* BiMo2F11 (space group Ibam): r²SCAN+U shifted to the HSE06 gap a-axis refractive index at 589 nm 1.75, RI at 589 nm (along b) 1.77, refractive index along the c axis at 589 nm 1.75
* Zn₂AgIr (space group P4/mmm, #123): DFT (r2SCAN) average Bader volume of Ir 18.4 Å³, average Bader volume of Ag 17.4 Å³, average Bader volume of Zn 11.2 Å³
* C₁₂H₁₀Cl₂N₂O₂ (space group P1̄, #2): r²SCAN+rVV10 nearest-neighbour C–H distance 1.08 Å, nearest-neighbour C–O distance 1.23 Å, nearest-neighbour C–N distance 1.33 Å, shortest C–C bond length 1.39 Å, nearest-neighbour C–Cl distance 1.73 Å
* Al₇InAs₈ (space group F4̄3m, #216): strained cells' levels (r²SCAN, without spin-orbit coupling) electron DP constant 2.0 eV
* VMgCuO₄ (space group Cmcm, #63): DFT (r2SCAN) stiffness matrix element C44 55.8 GPa, stiffness matrix element C55 46.5 GPa, stiffness matrix element C66 45.4 GPa
* Magnéli phase V₈O₁₅: r²SCAN+U stiffness matrix element C44 87.5 GPa, stiffness matrix element C55 108 GPa, stiffness matrix element C66 115 GPa, stiffness matrix element C14 -14.3 GPa, stiffness matrix element C15 18.0 GPa, stiffness matrix element C16 24.6 GPa
* La2Pd4Zn3Al (space group P-4m2): DFT (r2SCAN) ΔH_f -0.72 eV per atom
* Pb2HfSe4 (space group I4/mmm): DFT (LDA) computed lowest direct band-gap energy E_dir 0.266 eV